Simulation summary

HSE06+D3(BJ) gives SrTl₂O₂ [R3̄m, no. 166] a unit cell volume (hexagonal axes, 15 atoms) of 297.2 Å³.
DFT-r2SCAN predicts that Hf2ZrN [C2221] has a unit cell volume of 283.0 Å³ and a number of formula units Z of 4.
DFT-r2SCAN predicts that NpPd₂Si₂ [I4/mmm, no. 139] (remark: not the ground state) has a unit cell volume of 173.3 Å³ and a number of atoms in the cell of 10.
DFT-PBEsol predicts that La₂TiN₂S₂ [I4/mmm, no. 139] has a unit cell volume (14 atoms) of 238.0 Å³ and a volume per atom of 17.00 Å³.
MEAM (force field) gives Co₃Cu₄ [I4mm, no. 107] a unit cell volume (Z = 2) of 162.2 Å³.
r2SCAN+rVV10 gives K₂AgNbO₄ [Amm2, no. 38] a unit cell volume (16 atoms) of 254.7 Å³.
DFT-HSE06 predicts that Ga₃NPSb [P1, no. 1] has a unit cell volume of 114.9 Å³ and a number of formula units Z of 1.
optB86b-vdW predicts that LiGaGe [F-43m] has a unit cell volume of 217.6 Å³ and a number of atoms in the cell of 12.